PET-OMAD-S (machine-learned potential) run on BaCa3Zn2 intermetallic (P4mm) finished: cell volume V (6 atoms) = 189.3 Å³
optB86b-vdW run on yttrium hafnium arsenide (YHfAs) (P4/nmm) finished: cell volume V = 130.3 Å³, number of atoms in the cell = 6
hybrid DFT (HSE06) run on La2LuNbO7 (Ama2) finished: cell volume V (44 atoms) = 620.5 Å³
PBE+D3(BJ) run on BiSbTe3 (C2/m) finished: cell volume V (Z = 4) = 651.1 Å³